Calculated properties

Task: estimate the r2SCAN+rVV10 result for CaIPYb (space group R3m, #160).
Answer: minimum ytterbium–phosphorus bond distance d_min 2.79 Å, minimum calcium–phosphorus bond distance d_min 2.84 Å and minimum ytterbium–iodine bond distance d_min 3.28 Å

Q: What does r2SCAN+rVV10 give for P₆S₁₈Zn₄ (space group C2/m, #12)?
A: The minimum phosphorus–sulfur bond distance d_min is 2.00 Å and the minimum zinc–sulfur bond distance d_min is 2.32 Å.

Task: estimate the r²SCAN result for InO₆PtSr₂ (space group P2₁/c, #14).
Answer: minimum platinum–oxygen bond distance d_min 1.99 Å, minimum indium–oxygen bond distance d_min 2.14 Å and minimum strontium–oxygen bond distance d_min 2.49 Å

Q: What does r2SCAN+rVV10 give for Al₂Mg₂SSe₄ (space group P-3m1, #164)?
A: The minimum aluminum–selenium bond distance d_min is 2.28 Å, the minimum magnesium–selenium bond distance d_min is 2.64 Å and the minimum magnesium–sulfur bond distance d_min is 2.66 Å.

Task: estimate the r²SCAN result for La₃Mg₄Pd₄ (space group Immm, #71).
Answer: minimum magnesium–palladium bond distance d_min 2.70 Å and minimum lanthanum–palladium bond distance d_min 3.08 Å

Task: estimate the r2SCAN+rVV10 result for Br₂ISc (space group C2/m, #12).
Answer: minimum scandium–bromine bond distance d_min 2.65 Å and minimum scandium–iodine bond distance d_min 2.88 Å

Q: What does r²SCAN give for AlB₃Sc (space group Cmcm, #63)?
A: The shortest B–B distance is 1.80 Å, the minimum aluminum–boron bond distance d_min is 2.20 Å and the minimum scandium–boron bond distance d_min is 2.50 Å.

Task: estimate the r²SCAN result for MgNi₂Sc₃ (space group P4/mmm, #123).
Answer: minimum scandium–nickel bond distance d_min 2.69 Å and shortest Mg–Mg distance 3.16 Å

Q: What does r²SCAN give for MgScZn₄ (space group P6/mmm, #191)?
A: The shortest Zn–Zn distance is 2.51 Å, the minimum scandium–zinc bond distance d_min is 2.91 Å and the minimum magnesium–zinc bond distance d_min is 2.98 Å.

Task: estimate the r2SCAN+rVV10 result for Hf(HPO3)2 (space group P-3).
Answer: minimum hydrogen–phosphorus bond distance d_min 1.39 Å, minimum phosphorus–oxygen bond distance d_min 1.52 Å and minimum hafnium–oxygen bond distance d_min 2.06 Å

Task: estimate the r²SCAN result for Ga₅Zr₃ (space group Cmcm, #63).
Answer: shortest Ga–Ga distance 2.58 Å and minimum zirconium–gallium bond distance d_min 2.70 Å

Task: estimate the r²SCAN result for Co₄GeN (space group C2/c, #15).
Answer: minimum cobalt–nitrogen bond distance d_min 1.85 Å and minimum cobalt–germanium bond distance d_min 2.41 Å